First-principles data

compound; symmetry; case; method; remark; result
half-Heusler HfPtGe; -; -; LDA; -; bulk modulus 175 GPa
KPaO3; No. 62; -; HSE; -; calculated smallest direct band-gap energy Eg,dir 5.02 eV
Ge3Te2Se; No. 156; -; r²SCAN+D4; -; ρ_calc 5.81 g/cc
Sc5Pt2; C2/c; -; r²SCAN; -; "current spin polarization (I_maj − I_min)/(I_maj + I_min) 0.0 %; ħω_p (minimum over directions) 1.63 eV; largest principal plasma frequency 1.91 eV; ρλ product 24.3 10⁻¹⁶ Ω m²; ρ × λ (best axis) 22.6 10⁻¹⁶ Ω m²; resistivity times electron mean free path along the axis where the product is largest 27.9 10⁻¹⁶ Ω m²"
Li2RhGa; No. 216; in the unit cell of Li2AuGa; GGA-PBEsol; -; "density of states N(E) averaged over approximately EF ± 0.2 eV 0.362 states/eV per atom; Fermi velocity averaged over the Fermi surface 7.187 10⁵ m/s"
Ag3AsBr6; C2/m; -; HSE; -; calculated smallest direct band-gap energy Eg,dir 2.63 eV
UHfTa2C4; No. 194; -; r²SCAN; -; "ρ_calc 13.98 g/cc; E_compound − E_competing phases -7 meV/atom; crystal binding energy relative to isolated atoms 8.05 eV/atom; DOS at EF 0.47 per eV per atom"
potassium hexachloroniobate(V); No. 149; -; r²SCAN+rVV10; -; "ρ_calc 2.17 g/cc; crystal binding energy relative to isolated atoms 3.68 eV/atom"
Be2(SO4)F2; No. 121; -; r²SCAN; -; magnetic moment 0.00 μB/atom
WPdSi; No. 216; -; PET-OMat-S (machine-learned potential); -; lowest zone-centre optic mode frequency (negative when imaginary) 159.5 cm⁻¹
KN2(NH2); No. 67; -; HSE; -; calculated smallest direct band-gap energy Eg,dir 2.86 eV
Li8I7Cl; Fm-3m; -; SevenNet-0 (machine-learned potential); doubtful: the cell and its end members may not have kept one structure; enthalpy of mixing ΔH_mix from the Fm-3m end members LiCl and LiI 20.58 meV/atom
CuMg2Ni3O6; Cm; -; r²SCAN; -; "ρ_calc 5.81 g/cc; E_compound − E_competing phases 44 meV/atom; crystal binding energy relative to isolated atoms 4.86 eV/atom; DOS at EF 0.20 per eV per atom"
CrVN2; No. 194; -; r²SCAN; -; heat of formation -1.03 eV/atom
BaPtH6; No. 166; -; r²SCAN; -; "ρ_calc 5.88 g/cc; crystal binding energy relative to isolated atoms 3.27 eV/atom"
Cs5Cl4I; P4/mmm; -; GGA-PBEsol; -; calculated lowest direct bandgap 3.973 eV